DFT results

P2Ru2Yb (space group I4/mmm); r2SCAN; incompressibility 144 GPa
Cs2Se2O5 (space group Cm); r2SCAN+rVV10; incompressibility 25 GPa
C10H22N4O10 (space group C2); r2SCAN+rVV10; incompressibility 31 GPa
AlCu2InRh2Ti2 (space group P-4m2); r2SCAN; incompressibility 168 GPa
Ag2InSiTe4 (space group Fmm2); r2SCAN+rVV10; incompressibility 40 GPa
SbAlSe3 (space group R3m); rVV10; incompressibility 39 GPa
AcC2Rh (space group P41); r2SCAN; incompressibility 139 GPa
Mo2O12P3Sr (space group P-1); r2SCAN+U; incompressibility 56 GPa